Simulation summary

Sc2Ir4AlSi3 (P-4m2) by DFT-r2SCAN => CIELAB lightness L* 74, CIELAB a* 3, CIELAB b* -2, metric chroma C*<sub>ab</sub> 4
Pd7Cu3 (C2/m) by DFT-r2SCAN => CIELAB lightness L* 85, CIELAB a* 1, CIELAB b* 4, metric chroma C*<sub>ab</sub> 4
Ca<sub>2</sub>Y<sub>4</sub>Sb<sub>3</sub>N<sub>2</sub> (I4/mmm, no. 139) by r2SCAN+rVV10 => CIELAB lightness L* 62, CIELAB a* 2, CIELAB b* -3, metric chroma C*<sub>ab</sub> 3
BaAuGa<sub>2</sub>Ge (P4mm, no. 99) by DFT-r2SCAN => CIELAB lightness L* 79, CIELAB a* 2, CIELAB b* 4, metric chroma C*<sub>ab</sub> 5
Ag<sub>4</sub>Si (P-42<sub>1</sub>c, no. 114) by DFT-r2SCAN => CIELAB lightness L* 84, CIELAB a* -2, CIELAB b* 0.00, metric chroma C*<sub>ab</sub> 2
NdRuAsO (P4/nmm, no. 129) by DFT-r2SCAN => CIELAB lightness L* 73, CIELAB a* -2, CIELAB b* 7, metric chroma C*<sub>ab</sub> 7
Sc<sub>2</sub>IrAgGa<sub>4</sub> (Amm2, no. 38) by DFT-r2SCAN => CIELAB lightness L* 76, CIELAB a* 3, CIELAB b* 1, metric chroma C*<sub>ab</sub> 3
Fe<sub>3</sub>Rh<sub>4</sub>In (P4/mmm, no. 123) by DFT-r2SCAN => CIELAB lightness L* 80, CIELAB a* 1, CIELAB b* -2, metric chroma C*<sub>ab</sub> 2
HfCu<sub>2</sub>Zn<sub>3</sub> (P6<sub>3</sub>/mmc, no. 194) by DFT-r2SCAN => CIELAB lightness L* 82, CIELAB a* -2, CIELAB b* 17, metric chroma C*<sub>ab</sub> 17
Ti<sub>2</sub>CrIn (P4/mmm, no. 123) by DFT-r2SCAN => CIELAB lightness L* 79, CIELAB a* -2, CIELAB b* 0.00, metric chroma C*<sub>ab</sub> 2
La<sub>3</sub>Rh<sub>4</sub>Si<sub>4</sub> (I-43m, no. 217) by DFT-r2SCAN => CIELAB lightness L* 73, CIELAB a* 4, CIELAB b* -3, metric chroma C*<sub>ab</sub> 5
LaNiCu2Ga (Imm2) by DFT-r2SCAN => CIELAB lightness L* 83, CIELAB a* 1, CIELAB b* 4, metric chroma C*<sub>ab</sub> 4
MgPdCu<sub>4</sub> (F-43m, no. 216) by DFT-r2SCAN => CIELAB lightness L* 84, CIELAB a* -1, CIELAB b* 3, metric chroma C*<sub>ab</sub> 3
Y<sub>2</sub>Au<sub>4</sub>Ga<sub>3</sub>Ge (P-4m2, no. 115) by DFT-r2SCAN => CIELAB lightness L* 79, CIELAB a* 2, CIELAB b* 6, metric chroma C*<sub>ab</sub> 7
Pt<sub>3</sub>AgB (C2/m, no. 12) by DFT-r2SCAN => CIELAB lightness L* 80, CIELAB a* 1, CIELAB b* 9, metric chroma C*<sub>ab</sub> 9
TmNi2P2 (I4/mmm) by DFT-r2SCAN => CIELAB lightness L* 72, CIELAB a* 3, CIELAB b* 0.00, metric chroma C*<sub>ab</sub> 3
Sc<sub>2</sub>PdPt<sub>3</sub>Si<sub>4</sub> (P-4m2, no. 115) by DFT-r2SCAN => CIELAB lightness L* 73, CIELAB a* 1, CIELAB b* 0.00, metric chroma C*<sub>ab</sub> 1
Sr<sub>2</sub>PdAu (P2<sub>1</sub>/m, no. 11) by DFT-r2SCAN => CIELAB lightness L* 75, CIELAB a* 4, CIELAB b* 4, metric chroma C*<sub>ab</sub> 6
BaMgZnIn<sub>2</sub> (I-4m2, no. 119) by DFT-r2SCAN => CIELAB lightness L* 80, CIELAB a* -2, CIELAB b* 4, metric chroma C*<sub>ab</sub> 5
rock-salt TiC by DFT-r2SCAN => CIELAB lightness L* 74, CIELAB a* 2, CIELAB b* -1, metric chroma C*<sub>ab</sub> 2
CuAgAl (P21/m) by DFT-r2SCAN => CIELAB lightness L* 77, CIELAB a* 10, CIELAB b* -2, metric chroma C*<sub>ab</sub> 10
NbNi<sub>2</sub>Ir (P4/mmm, no. 123) by DFT-r2SCAN => CIELAB lightness L* 85, CIELAB a* -1, CIELAB b* 4, metric chroma C*<sub>ab</sub> 4
Cu<sub>5</sub>AuGa<sub>2</sub> (I4/mmm, no. 139) by DFT-r2SCAN => CIELAB lightness L* 86, CIELAB a* -4, CIELAB b* 8, metric chroma C*<sub>ab</sub> 9
Ta<sub>6</sub>Nb<sub>5</sub> (C2/m, no. 12) by DFT-r2SCAN => CIELAB lightness L* 73, CIELAB a* 4
NbRuPd<sub>2</sub> (Pmma, no. 51) by DFT-r2SCAN => CIELAB lightness L* 84, CIELAB a* 0.00, CIELAB b* 1, metric chroma C*<sub>ab</sub> 1
Ta4Fe3 (P6/mmm) by DFT-r2SCAN => CIELAB lightness L* 81, CIELAB a* 1, CIELAB b* -2, metric chroma C*<sub>ab</sub> 2
Rh<sub>2</sub>Ga (P6<sub>3</sub>/mmc, no. 194) by DFT-r2SCAN => CIELAB lightness L* 84, CIELAB a* -3, CIELAB b* 1, metric chroma C*<sub>ab</sub> 3
YCuAs<sub>2</sub> (P4/nmm, no. 129) by DFT-r2SCAN => CIELAB lightness L* 71, CIELAB a* 6, CIELAB b* 3, metric chroma C*<sub>ab</sub> 7
Mg<sub>5</sub>Rh<sub>6</sub>Te (Cmmm, no. 65) by DFT-r2SCAN => CIELAB lightness L* 79, CIELAB a* 1, CIELAB b* 2, metric chroma C*<sub>ab</sub> 2
TaNb2Au (Cmmm) by DFT-r2SCAN => CIELAB lightness L* 81, CIELAB a* 3, CIELAB b* 4, metric chroma C*<sub>ab</sub> 5
MgRu2Ga2 (P4/mbm) by DFT-r2SCAN => CIELAB lightness L* 75, CIELAB a* 3, CIELAB b* 13, metric chroma C*<sub>ab</sub> 14
W6Mo2Cr (Fmmm) by DFT-r2SCAN => CIELAB lightness L* 80, CIELAB a* 1, CIELAB b* -1, metric chroma C*<sub>ab</sub> 1